Calculations on monoclinic Sc5Fe (C2/m) with r²SCAN yield an energy above hull of 92 meV/atom, a cohesive energy of 4.08 eV/atom, a states at Fermi level of 0.60 per eV per atom, an unenhanced Sommerfeld coefficient of 8.52 mJ/(mol K²) and a density of 3.56 g/cm³.
With r²SCAN, we obtain for trigonal EuMg2As2 (P-3m1) an energy above hull of 0.0 meV/atom, a cohesive energy of 3.42 eV/atom, a states at Fermi level of 0.09 per eV per atom, an unenhanced Sommerfeld coefficient of 1.05 mJ/(mol K²) and a density of 4.80 g/cm³.
With r²SCAN, we obtain for tetragonal Hf2ZnGa (P4/mmm) an energy above hull of 101 meV/atom, a cohesive energy of 4.60 eV/atom, a states at Fermi level of 0.63 per eV per atom, an unenhanced Sommerfeld coefficient of 5.96 mJ/(mol K²), a density of 11.44 g/cm³ and a formation energy with spin-orbit coupling of -0.337 eV/atom.
Calculations on rhombohedral Bi6AuO12 (R-3) with r²SCAN yield an energy above hull of 103 meV/atom, a cohesive energy of 3.66 eV/atom, a states at Fermi level of 0.47 per eV per atom, an unenhanced Sommerfeld coefficient of 20.9 mJ/(mol K²), a density of 9.51 g/cm³ and a formation energy with spin-orbit coupling of -0.830 eV/atom.
Calculations on cubic TiVWCr (F-43m) with r²SCAN yield an energy above hull of 100 meV/atom, a cohesive energy of 5.14 eV/atom, a states at Fermi level of 0.88 per eV per atom, an unenhanced Sommerfeld coefficient of 8.28 mJ/(mol K²), a density of 9.70 g/cm³ and a formation energy with spin-orbit coupling of 0.064 eV/atom.
With r²SCAN, we obtain for monoclinic MgMn6GaGe5 (Cm) an energy above hull of 64 meV/atom, a cohesive energy of 3.47 eV/atom, a states at Fermi level of 0.33 per eV per atom, an unenhanced Sommerfeld coefficient of 10.3 mJ/(mol K²) and a density of 6.66 g/cm³.
Calculations on Pd2CuZn3Al3 (P-62m) with r²SCAN yield an energy above hull of 89 meV/atom, a cohesive energy of 3.43 eV/atom, a states at Fermi level of 0.25 per eV per atom, an unenhanced Sommerfeld coefficient of 5.22 mJ/(mol K²) and a density of 7.21 g/cm³.
Calculations on tetragonal Ba2ScPt4Ga3 (P-4m2) with r²SCAN yield an energy above hull of 79 meV/atom, a cohesive energy of 4.86 eV/atom, a states at Fermi level of 0.58 per eV per atom, an unenhanced Sommerfeld coefficient of 13.6 mJ/(mol K²), a density of 10.05 g/cm³ and a formation energy with spin-orbit coupling of -0.895 eV/atom.
Calculations on monoclinic Sc5Mo (Cm) with r²SCAN yield an energy above hull of 116 meV/atom, a cohesive energy of 4.18 eV/atom, a states at Fermi level of 0.70 per eV per atom, an unenhanced Sommerfeld coefficient of 9.84 mJ/(mol K²) and a density of 3.88 g/cm³.
With r²SCAN, we obtain for monoclinic La3Pt4Ge6 (P2_1/m) an energy above hull of 0.0 meV/atom, a cohesive energy of 5.47 eV/atom, a states at Fermi level of 0.37 per eV per atom, an unenhanced Sommerfeld coefficient of 11.3 mJ/(mol K²), a density of 10.26 g/cm³ and a formation energy with spin-orbit coupling of -1.015 eV/atom.
Calculations on orthorhombic BaYbCdSbP (Cmc2_1) with r2SCAN+rVV10 yield an energy above hull of 44 meV/atom, a cohesive energy of 3.51 eV/atom, a states at Fermi level of 0.18 per eV per atom, an unenhanced Sommerfeld coefficient of 2.15 mJ/(mol K²), a density of 6.61 g/cm³ and a formation energy with spin-orbit coupling of -1.078 eV/atom.
With r²SCAN, we obtain for hexagonal Y3Ni2CuAl3 (P-62m) an energy above hull of 17 meV/atom, a cohesive energy of 4.58 eV/atom, a states at Fermi level of 0.61 per eV per atom, an unenhanced Sommerfeld coefficient of 12.87 mJ/(mol K²) and a density of 5.33 g/cm³.
Calculations on orthorhombic Ca2CuRhN2 (Pmmm) with r²SCAN yield an energy above hull of 15 meV/atom, a cohesive energy of 4.52 eV/atom, a states at Fermi level of 0.39 per eV per atom, an unenhanced Sommerfeld coefficient of 5.58 mJ/(mol K²) and a density of 4.82 g/cm³.
Calculations on monoclinic Y6SnGe2S3 (C2/m) with r²SCAN yield an energy above hull of 72 meV/atom, a cohesive energy of 5.34 eV/atom, a states at Fermi level of 0.22 per eV per atom, an unenhanced Sommerfeld coefficient of 6.4 mJ/(mol K²), a density of 5.08 g/cm³ and a formation energy with spin-orbit coupling of -1.622 eV/atom.
Calculations on monoclinic La4Sn2P (C2/m) with r²SCAN yield an energy above hull of 74 meV/atom, a cohesive energy of 4.74 eV/atom, a states at Fermi level of 0.67 per eV per atom, an unenhanced Sommerfeld coefficient of 11.06 mJ/(mol K²), a density of 6.13 g/cm³ and a formation energy with spin-orbit coupling of -1.083 eV/atom.
With r2SCAN+U, we obtain for tetragonal BaPrMn2O6 (P4/mmm) an energy above hull of 1 meV/atom, a states at Fermi level of 0.09 per eV per atom, an unenhanced Sommerfeld coefficient of 2.2 mJ/(mol K²), a density of 6.77 g/cm³ and a net moment without 4f moments of 7 μB per formula unit.
With r²SCAN, we obtain for orthorhombic Ca2Zn5In (Cmcm) an energy above hull of 37 meV/atom, a cohesive energy of 2.05 eV/atom, a states at Fermi level of 0.50 per eV per atom, an unenhanced Sommerfeld coefficient of 9.36 mJ/(mol K²) and a density of 5.28 g/cm³.
With r²SCAN, we obtain for tetragonal Zr2Co2In (P4/mbm) an energy above hull of 1 meV/atom, a cohesive energy of 4.99 eV/atom, a states at Fermi level of 0.74 per eV per atom, an unenhanced Sommerfeld coefficient of 8.70 mJ/(mol K²) and a density of 7.91 g/cm³.
Calculations on trigonal Sc2PtGa3 (P3m1) with r²SCAN yield an energy above hull of 61 meV/atom, a cohesive energy of 4.59 eV/atom, a states at Fermi level of 0.54 per eV per atom, an unenhanced Sommerfeld coefficient of 7.62 mJ/(mol K²), a density of 7.62 g/cm³ and a formation energy with spin-orbit coupling of -0.876 eV/atom.
With r²SCAN, we obtain for V12MoAl3 (Pmmm) an energy above hull of 90 meV/atom, a cohesive energy of 4.67 eV/atom, a states at Fermi level of 1.17 per eV per atom, an unenhanced Sommerfeld coefficient of 44.2 mJ/(mol K²) and a density of 5.96 g/cm³.
Calculations on monoclinic Ti2VSe6 (C2/m) with r2SCAN+rVV10 yield an energy above hull of 20 meV/atom, a cohesive energy of 4.58 eV/atom, a states at Fermi level of 0.30 per eV per atom, an unenhanced Sommerfeld coefficient of 6.39 mJ/(mol K²) and a density of 5.18 g/cm³.
Calculations on triclinic AgMnF5 (P-1) with r2SCAN+U yield an energy above hull of 1 meV/atom, a states at Fermi level of 0.21 per eV per atom, an unenhanced Sommerfeld coefficient of 3.57 mJ/(mol K²) and a density of 4.43 g/cm³.
Calculations on monoclinic Na3Zn2PdO6 (C2/m) with r²SCAN yield an energy above hull of 18 meV/atom, a cohesive energy of 3.63 eV/atom, a states at Fermi level of 0.61 per eV per atom, an unenhanced Sommerfeld coefficient of 17.2 mJ/(mol K²) and a density of 5.20 g/cm³.
Calculations on CaNi2Sb2 (P4/nmm) with r²SCAN yield an energy above hull of 13 meV/atom, a cohesive energy of 3.83 eV/atom, a states at Fermi level of 0.55 per eV per atom, an unenhanced Sommerfeld coefficient of 6.45 mJ/(mol K²), a density of 6.76 g/cm³ and a formation energy with spin-orbit coupling of -0.534 eV/atom.
With r²SCAN, we obtain for NiRh3Pt12 (P4/mmm) an energy above hull of 10 meV/atom, a cohesive energy of 5.61 eV/atom, a states at Fermi level of 1.29 per eV per atom, an unenhanced Sommerfeld coefficient of 48.5 mJ/(mol K²), a density of 19.01 g/cm³ and a formation energy with spin-orbit coupling of -0.036 eV/atom.
With r²SCAN, we obtain for tetragonal SrPtCuAs2 (P4/nmm) an energy above hull of 59 meV/atom, a cohesive energy of 4.18 eV/atom, a states at Fermi level of 0.25 per eV per atom, an unenhanced Sommerfeld coefficient of 3.00 mJ/(mol K²), a density of 8.43 g/cm³ and a formation energy with spin-orbit coupling of -0.751 eV/atom.
With r²SCAN, we obtain for hexagonal Hf6NiSn2 (P-62m) an energy above hull of 0.0 meV/atom, a cohesive energy of 5.90 eV/atom, a states at Fermi level of 0.63 per eV per atom, an unenhanced Sommerfeld coefficient of 13.41 mJ/(mol K²), a density of 12.23 g/cm³ and a formation energy with spin-orbit coupling of -0.416 eV/atom.
With r²SCAN, we obtain for orthorhombic ScCoC2 (Amm2) an energy above hull of 2 meV/atom, a cohesive energy of 6.35 eV/atom, a states at Fermi level of 0.36 per eV per atom, an unenhanced Sommerfeld coefficient of 3.44 mJ/(mol K²) and a density of 5.10 g/cm³.
With r²SCAN, we obtain for BaPd2PtIn4 (R-3m) an energy above hull of 80 meV/atom, a cohesive energy of 3.79 eV/atom, a states at Fermi level of 0.35 per eV per atom, an unenhanced Sommerfeld coefficient of 6.56 mJ/(mol K²), a density of 8.87 g/cm³ and a formation energy with spin-orbit coupling of -0.591 eV/atom.
Calculations on C15 LaMg2 (Fd-3m) with r²SCAN yield an energy above hull of 0.0 meV/atom, a cohesive energy of 2.60 eV/atom, a states at Fermi level of 0.74 per eV per atom, an unenhanced Sommerfeld coefficient of 5.22 mJ/(mol K²) and a density of 3.67 g/cm³. In the lab, it shows a Sommerfeld coefficient of 12.69 mJ/(mol K²) and a density of 3.677 g/cm³.
Calculations on tetragonal BaPd8P4 (I4/m) with r²SCAN yield an energy above hull of 0.0 meV/atom, a cohesive energy of 4.40 eV/atom, a states at Fermi level of 0.39 per eV per atom, an unenhanced Sommerfeld coefficient of 12.1 mJ/(mol K²) and a density of 8.20 g/cm³.
Calculations on Zr2Ni3Ge (P63/mmc) with r²SCAN yield an energy above hull of 100 meV/atom, a cohesive energy of 5.42 eV/atom, a states at Fermi level of 0.77 per eV per atom, an unenhanced Sommerfeld coefficient of 10.80 mJ/(mol K²) and a density of 8.31 g/cm³.